Crystal	Symmetry	Functional	Reflectance (450 nm) [%]	Reflectance (550 nm) [%]	Reflectance (633 nm) [%]	Reflectance (650 nm) [%]
As8 Cu3 Zr4	P$\bar{4}$m2	DFT (r2SCAN)	48	54	57	57
Mg2 Rh3 Zr1	P$\bar{3}$m1	DFT (r2SCAN)	47	53	54	55
Al2 Pd9 Ti1	P4/mmm	DFT (r2SCAN)	60	67	65	64
Ag1 Cu2 La2 Pd5	P4/mbm	DFT (r2SCAN)	49	56	56	55
Ca2Au2InGa3	Cm	DFT (r2SCAN)	58	56	56	56
Sr6In5Ga	Cmmm	DFT (r2SCAN)	62	51	66	67
As1 C1 Nb1 Ti1	P$\bar{6}$m2	DFT (r2SCAN)	50	47	54	54
Ge4 Rh6 Sm1	P$\bar{6}$m2	DFT (r2SCAN)	52	50	55	56
Ag3 Ca4 Ga1	P4/mmm	DFT (r2SCAN)	46	59	69	69
Al3 Ti2	P4/m	DFT (r2SCAN)	51	52	53	53
Ge4 In1 Pt3 Sr2	P$\bar{4}$m2	DFT (r2SCAN)	47	49	48	50
Co2 Eu1 Si2	I4/mmm	DFT (r2SCAN)	41	39	46	46